DFT results

Crystal  Space group  System  Theory  Remark  Result
Ge, doped with 10^18.1 cm⁻³ Ga, grown at 575 °C  -  -  Ours   (r2SCAN)  -  log₁₀ of the valence-band hole concentration in cm⁻³ 18.33; acceptor transition level relative to the VBM 0.00847 eV; log10 dopant solubility [cm^-3] 20.73; dopant supersaturation -0.918 eV
ScAl(BO3)2  R-3  -  r2SCAN  -  density 3.53 g/cm³; formation energy with respect to competing phases 2 meV atom⁻¹; cohesive energy Ec 6.82 eV atom⁻¹
chalcopyrite AlCuTe2  -  substitutional Sb on the Te site  r2SCAN+rVV10, against HSE06's band edges  -  donor level below the CBM 2.26 eV; dopant's acceptor transition level relative to the VBM 0.19 eV; min(ET − EV, EC − ET) for the deepest defect level 0.19 eV
orthorhombic NbTaSi  No. 62  -  PBE  -  ΔEf -0.58 eV atom⁻¹
Sr4FeOSe4  R-3m  -  r2SCAN  -  volume 26.5 Å^3/atom
yavapaiite-type BaGeP2O8  No. 12  -  r2SCAN  -  ΔEf -2.56 eV atom⁻¹
TaNb3  Fm-3m  -  PBEsol with the coupling to phonons  -  electronic heat capacity coefficient γel 28.13 mJ/(mol K²)
YGaGe  I41md  -  r2SCAN  -  volume 20.6 Å^3/atom
Ti2CoB2  P4/mbm  -  r2SCAN  -  volume 10.4 Å^3/atom
monoclinic Fe2Mn3O6  No. 12  -  r2SCAN+U+rVV10  -  ΔEf -1.80 eV atom⁻¹
TaRu3Si  Cmcm  -  PBE  -  density 11.77 g/cm³; formation energy with respect to competing phases 114 meV atom⁻¹; cohesive energy Ec 6.88 eV atom⁻¹; total DOS at the Fermi energy 0.83 per eV per atom
orthorhombic Ag2CsF7  No. 26  -  r2SCAN  -  density 4.45 g/cm³; formation energy with respect to competing phases 19 meV atom⁻¹; cohesive energy Ec 2.87 eV atom⁻¹
rhombohedral HfCrN2  No. 166  -  r2SCAN  -  maximum local magnetic moment 2.08 μB; volume magnetization μ0M 0.59 T; magnitude of the spin polarisation P at the Fermi energy 65 %; magnetic energy difference ΔE = E_other − EFM (lowest-energy other order) 52 meV per magnetic atom
orthorhombic VO  No. 59  -  r2SCAN  -  magnetic moment 0.00 μ_B/atom
rhombohedral GaLaO3  No. 167  -  PBE  doubtful  reciprocal of the direction-averaged inverse hole effective mass 1.293 m₀
K2TeCl4  P4/mmm  -  PBE  -  ΔEf -1.36 eV atom⁻¹